Computed values

r2SCAN+rVV10 gives non-crystalline Al0.5Si0.5O1.55N0.13 (remark: a learned potential made the glass; this method failed its lab check; its conductivities tend to be low) a thermal conductivity (Allen-Feldman, 300 K) of 1.12 W/(m·K) and a thermal diffusivity α at room temperature of 0.545 mm²/s.